- MoHfBa₂O₆ [P4/mmm]: HSE cell volume V 139.2 Å³, number of formula units Z 1
- Ga₂Ir₂YMg [P3̄m1]: MACE-MPA-0 (machine-learned potential) unit cell volume (Z = 1) 107.8 Å³, volume per atom 17.96 Å³
- AlAsO₃ [R3̄]: r2SCAN+rVV10 conventional cell volume (hexagonal axes, 30 atoms) 370.2 Å³, volume per atom 12.34 Å³
- PtTeS₄ [P1̄]: BEEF-vdW (remark: doubtful: it relaxed to a cell whose proportions differ from the given one's by over 8%) unit-cell volume (6 atoms) 146.6 Å³, volume per atom 24.43 Å³
- PtNiY₂Sb₂ [P4̄m2]: PBE+U cell volume 135.8 Å³, number of formula units Z 1
- CaTaO2N [Pmc21]: r²SCAN unit cell volume (20 atoms) 245.2 Å³
- C₂Si₅ [R3m]: GGA-PBE cell volume (hexagonal axes) 635.5 Å³, number of atoms in the cell 42
- WSe₃ [Imma]: PET-MAD-S 1.6 (machine-learned potential) conventional cell volume (Z = 4) 371.0 Å³
- Fe₂SrP₄O₁₄ [P1̄]: GGA-PBEsol (remark: not the ground state) volume of the conventional unit cell 258.0 Å³, number of atoms in the cell 21
- Sn₄NiIr [P4/mmm]: PET-OMat-S (machine-learned potential) unit cell volume 128.7 Å³, number of formula units Z 1
- Ir₂Ti₂Ca [I4/mmm]: r2SCAN-L unit cell volume (Z = 2) 195.4 Å³, volume per atom 19.54 Å³
- ScBaRbSi₂O₇ [P2₁/m]: r²SCAN unit cell volume (Z = 2) 339.1 Å³
- Ti₃GeN₂ [P6₃/mmc]: GGA-PBEsol cell volume (Z = 2) 136.4 Å³
- KClO4 [Pnma]: RPBE conventional cell volume (24 atoms) 445.4 Å³
- Li3EuAg2 [P6/mmm]: GGA-PBE cell volume V 127.5 Å³, number of atoms in the cell 6
- MoZrO₅ [P4/n]: r2SCAN+rVV10 volume of the conventional unit cell (14 atoms) 201.3 Å³